We ran PBE+D3(BJ) on a two-dimensional crystal of 1T-TiSe2 (2L) and found that its cleavage energy Ecl is 0.6 J m-2.
When Ra2CePaO6 (C2/m) is calculated with r²SCAN (remark: the magnetic order is undecided), the magnetization M is 0.1 Bohr magnetons per atom.